Calculated properties

1. ordered GaTe₀.₅S₀.₅ (space group P6₃mc, #186), +2.4% biaxial strain in the (0001) plane, other dimensions held: DSH calculated direct gap E_g,dir 1.807 eV
2. ordered ZrPtSTe₁.₅Se₁.₅ (space group Cm, #8): LDA electronic density of states near the Fermi level (within about 0.4 eV) 0.251 states/eV per atom
3. potassium gallium oxide K₂Ga₄O₇ (space group P3̄1m, #162): r2SCAN energy above the convex hull 0.0 meV per atom, crystal binding energy relative to isolated atoms 4.60 eV per atom, ρ 5.04 g/cc
4. Al2 As1 Ga1 In3 N5 (space group Cm, #8), -1.5% uniaxial strain along [010]: MVS calculated energy band gap 0.00 eV